Calculated properties

MoZrTiN3 (space group I4mm); SevenNet-0 (machine-learned potential); ΔH_f -1.17 eV per atom
K2Ti6O12S (space group C2/m); r²SCAN+rVV10; ΔH_f -3.09 eV per atom
HoPt4Au2Tl (space group I4/mmm); vdW-DF3-opt2; ΔH_f -0.48 eV per atom
Ba2InTaO6 (space group Fm-3m); DFT-r2SCAN; ΔH_f -2.99 eV per atom
CsNbN2 (space group Fd-3m); DFT-r2SCAN; ΔH_f -1.00 eV per atom
V2H (space group C222); DFT-r2SCAN; ΔH_f -0.19 eV per atom
ScHf4Ga4Sb (space group Pmmn); DFT-r2SCAN; ΔH_f -0.65 eV per atom
ZrW8Al (space group R3m); DFT-PBE; ΔH_f 0.02 eV per atom
Ti2CuAl (space group I4/mmm); DFT-PBE (remark: doubtful: it includes the strain energy of another functional's geometry); ΔH_f -0.25 eV per atom
rock-salt KCl (space group Fm-3m); DFT-r2SCAN (remark: doubtful: it includes the strain energy of another functional's geometry); ΔH_f -2.22 eV per atom [experimental value: formation enthalpy = -436 kJ/mol (standard enthalpy)]
NaFe3(SO4)2(OH)6 (space group R-3m); DFT-r2SCAN; ΔH_f -1.46 eV per atom
cubic GdNiSb; DFT-r2SCAN; ΔH_f -0.95 eV per atom
NiMnCr2O6 (space group R3); DFT-PBE; ΔH_f -1.64 eV per atom
ScPt2Sn2 (space group P21/m); DFT-r2SCAN; ΔH_f -0.85 eV per atom
Cr5F11 (space group Amm2); r²SCAN+U; ΔH_f -2.73 eV per atom
LiRhSiO4 (space group Pnma); DFT-r2SCAN; ΔH_f -2.08 eV per atom